DFT results

Formula	Space group	Functional	Cell volume [Å³]	Number of formula units Z	Volume per atom [Å³]
MgCdSe2	P-4m2	LAK	113.6	1	28.39